[r2SCAN] Sr4GeTeI2 [#10], -1.5% axial strain in the [100] direction: mean atomic volume = 38.6 Å3/atom
[r2SCAN] Au3V2Sb4 [#194], antimony-121 Mössbauer spectra: average isomer shift relative to InSb = -0.81 mm/s
[r2SCAN] Ta3Ag2TeS6 [#38]: abs. cross section per particle volume (small sphere in water, 400–700 nm) = 8.7 μm²/μm³, abs. cross section per particle volume (small sphere in water, 700–1350 nm) = 2.0 μm²/μm³
[EAM (force field)] Pt7Ni2 [#69] (remark: without LO-TO splitting): highest phonon wavenumber at q = 0 (without LO–TO splitting) = 209 cm^-1
[r2SCAN] In5IrLa [#123]: Tc (μ* = 0.10) = 0.00 K, Tc (μ* = 0.16) = 0.00 K
[r2SCAN+rVV10] K2Pb2S3 [I213]: Vzz at the S nucleus = 11.8 ×10²¹ V/m², (Vxx − Vyy)/Vzz at the S site = 0.34, magnitude of the S quadrupole coupling constant = 19.8 MHz, highest NQR transition frequency for S = 10.1 MHz
[r2SCAN] half-Heusler BiCoHf, T = 300 K: cubic force at classical thermal amplitudes (% of harmonic) = 12, Γ_4ph as a percentage of Γ_total for heat-carrying phonons = 4, 100 × κC/(κP + κC) = 1
[r2SCAN+rVV10] C6H4Cl2N2NiO [#13]: mean Bader basin volume V_Bader of Ni = 9.6 Å3, mean Bader basin volume V_Bader of C = 10.0 Å3, mean Bader basin volume V_Bader of O = 11.7 Å3, mean Bader basin volume V_Bader of N = 10.8 Å3, mean Bader basin volume V_Bader of H = 5.7 Å3, mean Bader basin volume V_Bader of Cl = 27.8 Å3
[HSE06] cesium tungstate (001) surface [#62], O termination above CsWO, from the bulk band edges: CBM depth below vacuum = 1.41 eV
[PBEsol] Hg2MgTe3 [#164]: average DOS within approximately ±0.2 eV of the Fermi level = 0.520 states/eV per atom
[r2SCAN+rVV10 shifted to the HSE06 gap] BiBa2RbO [#123]: theoretical blueshift of the absorption onset from the bandgap = 0.25 eV, direct-transition absorption onset at α = 10 × 10⁴ cm⁻¹ = 1.90 eV, absorption coefficient at 589 nm from direct transitions = 15 per μm, photovoltaic efficiency limit of a 0.5 μm film from direct optical transitions = 13.3 %
[r2SCAN with HSE06 band edges] Sc2SrF8 [#12], Hf_Sc center (remark: further charges may be stable): number of unpaired spins in charge state +1 = 0.00, number of unpaired spins in charge state 0 = 1
[r2SCAN] Zr3IrCu2 [Cmmm]: L* = 79, color coordinate a* = 0.00, CIE 1976 b* coordinate = 15, colour coordinate C* (CIELAB) = 15
[r2SCAN] ZrCrCuS4 [#10]: shear modulus = 32.4 GPa, Young modulus = 84.7 GPa, lateral contraction ratio ν = 0.31, ρ = 4.34 g/cc, bulk modulus of elasticity = 70.4 GPa, universal anisotropy index A^U = 2.5
[HSE06] CaHgAs [P-1]: theoretical VBM–CBM gap = 0.61 eV
[r2SCAN+rVV10] barium orthothiophosphate [#164]: electron band mass = 0.50 mₑ